Compound  Space group  Method  Result
CuZr2N3  No. 166  DFT (r2SCAN)  unit-cell volume (hexagonal axes) 238.0 Å³; number of atoms in the cell 18
CaSnNb2O8  No. 119  DFT-PBEsol  unit-cell volume 326.2 Å³; number of formula units Z 2; volume per atom 13.59 Å³